When rock-salt NaF (space group #225) is calculated with r²SCAN, the unit cell volume (8 atoms) is 96.96 Å³ and the volume per atom is 12.12 Å³.

We ran r²SCAN on Pd2AuBi (space group #225) and found that its volume of the conventional unit cell (16 atoms) is 291.5 Å³.

When LiLaAs (space group #194) is calculated with GGA-PBE, the unit cell volume is 134.2 Å³ and the number of formula units Z is 2.

When Ta2NbTe6 (space group Cm) is calculated with r2SCAN+D4, the unit-cell volume (18 atoms) is 485.8 Å³ and the volume per atom is 26.99 Å³.

When PdHf7O16 (space group #1) is calculated with r²SCAN, the volume of the unit cell is 275.8 Å³ and the number of formula units Z is 1.

When YInN2 (space group R-3m) is calculated with GGA-PBEsol, the volume of the unit cell (hexagonal axes, Z = 6) is 322.1 Å³ and the volume per atom is 13.42 Å³.

We ran optB86b-vdW on Nb2TaMo (space group Fm-3m) and found that its unit cell volume (Z = 4) is 274.5 Å³.

We ran GGA-PBEsol on NbFe6Sn6 (space group P6/mmm) and found that its volume of the unit cell (Z = 1) is 209.0 Å³ and its volume per atom is 16.08 Å³.

When NiAs-type CrSb is calculated with DFT-LDA, the unit cell volume is 76.01 Å³ and the number of atoms in the cell is 4.

When Ni2SnP (space group Pnma) is calculated with GGA-PBE, the conventional cell volume is 237.1 Å³ and the number of atoms in the cell is 16.

When In3BSb4 (space group #38) is calculated with r²SCAN, the volume of the unit cell is 489.9 Å³, the number of formula units Z is 2 and the volume per atom is 30.62 Å³.

When G-phase MnAl12 is calculated with GGA-PBEsol, the unit cell volume (26 atoms) is 409.0 Å³ and the volume per atom is 15.73 Å³.

We ran r²SCAN on LiPbGe (space group #194) and found that its unit cell volume is 134.9 Å³, its number of atoms in the cell is 6 and its volume per atom is 22.48 Å³.

We ran r²SCAN on ZrCu2Hg (space group #225) and found that its cell volume V is 255.5 Å³, its number of formula units Z is 4 and its volume per atom is 15.97 Å³.

When rutile RhO2 is calculated with r²SCAN, the unit cell volume (6 atoms) is 62.40 Å³ and the volume per atom is 10.40 Å³.

When Y2ScAu2 (space group #127) is calculated with PET-OMAD-S (machine-learned potential), the volume of the conventional unit cell (Z = 2) is 232.0 Å³.

We ran GGA-PBEsol on NbW2ZrSi4 (space group #6) and found that its volume of the unit cell (Z = 2) is 241.4 Å³ and its volume per atom is 15.08 Å³.

When IrNiSi2 (space group #25) is calculated with optB88-vdW, the conventional cell volume is 51.96 Å³ and the number of atoms in the cell is 4.

When Cs2SrO2 (space group #60) is calculated with r²SCAN, the unit cell volume (20 atoms) is 534.6 Å³ and the volume per atom is 26.73 Å³.

We ran r²SCAN on KTaTe2 (space group P63/mmc) and found that its cell volume (Z = 2) is 224.3 Å³.

When SnSiGe2 (space group #160) is calculated with GGA-PBE, the conventional cell volume (hexagonal axes) is 309.5 Å³, the number of formula units Z is 3 and the volume per atom is 25.79 Å³.

We ran GGA-PBE on FeNi (space group #221) and found that its unit cell volume is 23.35 Å³, its number of atoms in the cell is 2 and its volume per atom is 11.67 Å³.

We ran HSE on tetragonal WSi2 (space group I4/mmm) and found that its conventional cell volume is 80.16 Å³ and its number of atoms in the cell is 6.

We ran r²SCAN on Nb2SnC (space group #63) and found that its volume of the unit cell (Z = 4) is 254.5 Å³.

We ran SevenNet-l3i5 (machine-learned potential) on Sr2TiHfO6 (space group #225) and found that its unit cell volume is 527.8 Å³ and its number of formula units Z is 4.

When SrAu2CuSn (space group I-4m2) is calculated with vdW-DF2 (remark: doubtful: it relaxed to a cell whose proportions differ from the given one's by over 8%), the cell volume is 255.9 Å³ and the number of atoms in the cell is 10.

When SiC (space group P-3m1) is calculated with r²SCAN, the cell volume V (Z = 8) is 167.8 Å³.

We ran GGA-PBEsol on Sr3Si2Sb4 (space group #15) and found that its unit-cell volume (Z = 4) is 1137 Å³.

When CdO (space group F-43m) is calculated with WC, the volume of the unit cell is 130.4 Å³, the number of formula units Z is 4 and the volume per atom is 16.30 Å³.

When Ba2SnO4 (space group #55) is calculated with r2SCAN-L, the unit cell volume (Z = 2) is 236.7 Å³ and the volume per atom is 16.91 Å³.

We ran MS0 on TiNbMoGa (space group #99) and found that its cell volume V (Z = 1) is 64.27 Å³.

When CsCd4PAs2 (space group P4/mmm) is calculated with N12, the cell volume V is 211.7 Å³ and the number of atoms in the cell is 8.